Computed values

Task: estimate the DFT-PBE result for orthorhombic Ru2CoNi (No. 47) (remark: doubtful; another spin order may be lower).
Answer: total spin moment 1.21 μB/formula unit

Q: What does DFT-r2SCAN give for orthorhombic CaPtSb (No. 62)?
A: The net magnetic moment per formula unit is 0.00 μB.